DFT results

the interface of GaSb$_{0.75}$As$_{0.25}$ with indium arsenide on GaSb(001) was studied in HSE06 with spin–orbit coupling, where its electron barrier from the first layer into the second equals -0.580 eV, its hole barrier from the first layer into the second equals 0.518 eV, its computed first layer's gap equals 0.325 eV and its computed second layer's gap equals 0.263 eV.
the interface of SrTi$_{0.75}$Hf$_{0.25}$O$_{3}$ with bismuth scandate on BiScO$_{3}$(001) was studied in a dielectric-dependent hybrid with spin–orbit coupling (remark: this method failed a lab check: barrier for electrons), where its electron barrier from the first layer into the second equals 0.576 eV.